Calculated properties

r²SCAN shifted to the HSE06 gap predicts that CuBa2TeO6 [I4/mmm, No. 139] has a long-wavelength refractive index of 2.09, an optical permittivity ε$_{opt}$ of 4.36, a real part of the complex refractive index at 589 nm of 2.19, a long-wavelength birefringence of 0.133, a birefringence at 589 nm of 0.181 and an Abbe number V$_d$ of 12.

r²SCAN predicts that MgAg2Au8 [C2/m] has a single-crystal elastic constant C11 of 174 GPa, a single-crystal elastic constant C12 of 124 GPa, a single-crystal elastic constant C13 of 104 GPa, a single-crystal elastic constant C22 of 161 GPa, a single-crystal elastic constant C23 of 122 GPa and a single-crystal elastic constant C33 of 177 GPa.

r²SCAN+U predicts that AlWO4 [Cmmm] (at 300 K) has an a-axis phonon thermal conductivity κ$_{ph}$ of 25 W m-1 K-1, a b-axis lattice thermal conductivity of 20 W m-1 K-1 and a κ$_{lat}$ (c axis) of 18 W m-1 K-1.

r²SCAN predicts that a single tellurium impurity atom in bcc Cr (remark: it replaces Cr) has a solution energy relative to the elemental solute of 2.23 eV, a heat of solution ΔH$_{sol}$ at the solubility limit of 3.04 eV and a volume change ΔV of 6.2 Å³ per solute atom.

DD-RSH-CAM predicts that a P vacancy in AgPS [Pnma] has an E(+/0) - E$_{VBM}$ of 0.55 eV, a donor ionization energy (+/0) of 0.44 eV, an acceptor ionization energy (0/-) of 0.74 eV and an E$_{CBM}$ - E(0/-) of 0.26 eV.

r²SCAN gives RhZn$_3$ [Pm$\bar{3}$m] a rhodium electric field gradient (V$_{zz}$) of 0.00 ×10²¹ V/m², a zinc electric field gradient (V$_{zz}$) of 4.16 ×10²¹ V/m², an EFG asymmetry parameter η at the Zn site of 0.00, an absolute value of eQV_zz/h at the zinc nucleus of 12.3 MHz and a max. NQR freq. (Zn) of 3.68 MHz.

r²SCAN predicts that Sc$_2$MgAg$_6$ [C2/m] has a colour parameter L* of 76, a CIELAB a* of 2, a b* of 3 and a CIELAB chroma of 3.

r²SCAN+rVV10 predicts that Cs$_2$BeZrSe$_4$ [Fddd] has a calculated band gap of 2.60 eV.

phonons at Γ and the response to a field (r²SCAN+rVV10) gives Bi$_3$SbS$_6$ [R$\bar{3}$m] (temperature: 900, bands: hse06, carriers: holes, doping: 19) a static dielectric constant used in AMSET of 75.3 and an effective phonon energy for polar optical scattering of 28 meV.

r²SCAN+rVV10 predicts that Fd$\bar{3}$m Bi$_2$Ru$_2$O$_7$ (100) on I4/mmm WSi$_2$ (001) has a minimum distance across the interface d$_{min}$ of 1.64 Å.

r²SCAN predicts that SrCrNpO6 [P-31c] has an average electron effective mass of 6.80 mₑ.

r²SCAN gives Sr$_2$Au$_2$Pb [Cmmm] an occupation n_5d per Au atom of 9.8, an E$_F$-referenced center of mass of the occupied Au 5d partial DOS of -4.55 eV, an occupation n_6s per Pb atom of 1.8, an E$_F$-referenced center of mass of the occupied Pb 6s partial DOS of -8.47 eV, an occupation n_6p per Pb atom of 3.4 and an E$_F$-referenced center of mass of the occupied Pb 6p partial DOS of -1.55 eV.